DFT results

- Tl₂CuPa₂S₆ (space group C2/m, no. 12): r2SCAN+rVV10 energy above hull (E_hull) 88 meV/atom, cohesive energy E_c 4.92 eV per atom, density ρ 6.11 g/cm3, E_form (SOC) -1.177 eV per atom
- NaLu(CO₃)₂ (space group C2/c, no. 15): DFT (r2SCAN) energy above hull (E_hull) 0.0 meV/atom, cohesive energy E_c 6.02 eV per atom, density ρ 4.37 g/cm3
- C4H7K3O12P2 (space group P-1): r2SCAN+rVV10 energy above hull (E_hull) 116 meV/atom, cohesive energy E_c 4.75 eV per atom, density ρ 2.12 g/cm3
- Ag3PdF7 (space group Cm): DFT (r2SCAN) energy above hull (E_hull) 29 meV/atom, cohesive energy E_c 3.07 eV per atom, density ρ 6.06 g/cm3
- SbXe₂F₉ (space group Cc, no. 9): r2SCAN+rVV10 energy above hull (E_hull) 0.0 meV/atom, cohesive energy E_c 2.50 eV per atom, density ρ 4.32 g/cm3, E_form (SOC) -1.608 eV per atom
- La₂TaO₄Cl₃ (space group Pmmn, no. 59): DFT (r2SCAN) energy above hull (E_hull) 7 meV/atom, cohesive energy E_c 6.34 eV per atom, density ρ 5.59 g/cm3, E_form (SOC) -3.235 eV per atom
- Tl₂BaTiF₈ (space group P2/m, no. 10): DFT (r2SCAN) energy above hull (E_hull) 80 meV/atom, cohesive energy E_c 4.71 eV per atom, density ρ 5.59 g/cm3, E_form (SOC) -3.183 eV per atom
- Bi2CoSnO6 (space group P21/c): r2SCAN+U energy above hull (E_hull) 50 meV/atom, density ρ 8.93 g/cm3, E_form (SOC) -1.390 eV per atom
- LuHS (space group P6̄m2, no. 187): DFT (r2SCAN) energy above hull (E_hull) 0.0 meV/atom, cohesive energy E_c 4.91 eV per atom, density ρ 8.23 g/cm3
- RbCl₂F₇ (space group P1̄, no. 2): DFT (r2SCAN) energy above hull (E_hull) 3 meV/atom, cohesive energy E_c 2.14 eV per atom, density ρ 2.88 g/cm3
- NaCuS₄O₁₄ (space group P2₁/c, no. 14): DFT (r2SCAN) energy above hull (E_hull) 16 meV/atom, cohesive energy E_c 4.12 eV per atom, density ρ 2.61 g/cm3
- potassium fluoroselenite (space group P2₁/m, no. 11): DFT (r2SCAN) energy above hull (E_hull) 0.0 meV/atom, cohesive energy E_c 3.64 eV per atom, density ρ 3.06 g/cm3
- Ta₂Ni₃Se₈ (space group Pbam, no. 55): DFT (r2SCAN) energy above hull (E_hull) 0.0 meV/atom, cohesive energy E_c 4.54 eV per atom, density ρ 6.92 g/cm3, E_form (SOC) -0.689 eV per atom
- CuMn₅(PO₄)₆ (space group P1, no. 1): r2SCAN+U energy above hull (E_hull) 72 meV/atom, density ρ 3.58 g/cm3
- C₇H₁₀CuN₂O₆ (space group P1̄, no. 2): r2SCAN+rVV10 energy above hull (E_hull) 219 meV/atom, cohesive energy E_c 4.68 eV per atom, density ρ 2.07 g/cm3
- Rb₂HgMnBr₆ (space group C2/m, no. 12): r2SCAN+U+rVV10 energy above hull (E_hull) 30 meV/atom, density ρ 4.82 g/cm3, E_form (SOC) -1.335 eV per atom
- CeNi(PO₄)₂ (space group P3̄m1, no. 164): r2SCAN+U energy above hull (E_hull) 50 meV/atom, density ρ 4.40 g/cm3
- Sr₃ZrV₂O₉ (space group C2, no. 5): r2SCAN+U energy above hull (E_hull) 20 meV/atom, density ρ 5.37 g/cm3
- SrTi₄O₈ (space group C2/m, no. 12): r2SCAN+U energy above hull (E_hull) 89 meV/atom, density ρ 3.64 g/cm3
- CaGd2S2F4 (space group I4/mmm): DFT (r2SCAN) energy above hull (E_hull) 0.0 meV/atom, cohesive energy E_c 5.79 eV per atom, density ρ 5.82 g/cm3
- InSbS₃ (space group Pnma, no. 62): r2SCAN+rVV10 energy above hull (E_hull) 0.0 meV/atom, cohesive energy E_c 3.49 eV per atom, density ρ 4.67 g/cm3, E_form (SOC) -0.551 eV per atom
- PbCd₃(CO₃)₄ (space group R32, no. 155): DFT (r2SCAN) energy above hull (E_hull) 23 meV/atom, cohesive energy E_c 5.01 eV per atom, density ρ 5.22 g/cm3, E_form (SOC) -1.462 eV per atom
- HgGa₂TeSe₃ (space group P1, no. 1): r2SCAN+rVV10 energy above hull (E_hull) 16 meV/atom, cohesive energy E_c 3.01 eV per atom, density ρ 6.16 g/cm3, E_form (SOC) -0.528 eV per atom
- Ba₂CrTiO₆ (space group I4/mmm, no. 139): r2SCAN+U energy above hull (E_hull) 63 meV/atom, density ρ 6.29 g/cm3
- CsPbBO₃ (space group P2₁3, no. 198): DFT (r2SCAN) energy above hull (E_hull) 4 meV/atom, cohesive energy E_c 5.07 eV per atom, density ρ 5.14 g/cm3, E_form (SOC) -1.993 eV per atom
- C₁₆H₁₈Cl₂N₄ (space group P1̄, no. 2): r2SCAN+rVV10 energy above hull (E_hull) 263 meV/atom, cohesive energy E_c 4.73 eV per atom, density ρ 1.48 g/cm3
- CuTa₂(P₂O₇)₃ (space group P2₁/c, no. 14): r2SCAN+U energy above hull (E_hull) 0.0 meV/atom, density ρ 3.99 g/cm3, E_form (SOC) -2.529 eV per atom
- CsCrPuCl₆ (space group C2, no. 5): r2SCAN+U+rVV10 energy above hull (E_hull) 74 meV/atom, density ρ 3.48 g/cm3, E_form (SOC) -1.994 eV per atom
- Cs₅CdNi₄F₁₅ (space group P6₃/mmc, no. 194): r2SCAN+U energy above hull (E_hull) 1 meV/atom, density ρ 5.11 g/cm3
- Na₂CeGeSe₄ (space group P2/m, no. 10): r2SCAN+rVV10 energy above hull (E_hull) 81 meV/atom, cohesive energy E_c 3.96 eV per atom, density ρ 4.77 g/cm3
- HfGeS₄ (space group Cmc2₁, no. 36): r2SCAN+rVV10 energy above hull (E_hull) 84 meV/atom, cohesive energy E_c 4.86 eV per atom, density ρ 4.86 g/cm3, E_form (SOC) -1.016 eV per atom
- KPuSn2F8 (space group P-1): DFT (r2SCAN) energy above hull (E_hull) 73 meV/atom, cohesive energy E_c 4.54 eV per atom, density ρ 5.17 g/cm3, E_form (SOC) -3.047 eV per atom